{"compound": "Nd₃InN", "space_group": "Pm3̄m, #221", "method": "GGA-PBEsol", "volume of the unit cell [Å³]": 116.4, "number of atoms in the cell": 5, "volume per atom [Å³]": 23.28}